Computed values

When 15R-zinc sulphide (temperature: 500) is calculated with Boltzmann equation in the hybrid HSE06, the mean phonon thermal conductivity at 500 K from Boltzmann transport with the HSE06 hybrid functional is 15.23 W/m·K, the smallest principal value of the HSE06 BTE lattice thermal conductivity tensor at 500 K is 15.04 W/m·K, the κ_L anisotropy (max/min) at 500 K from the HSE06 phonon BTE is 1.02, the avg. phonon linewidth/frequency (500 K, BTE, HSE06) is 3.45 % and the relative coherence contribution to the lattice thermal conductivity at 500 K (BTE, HSE06) is 1.58 %.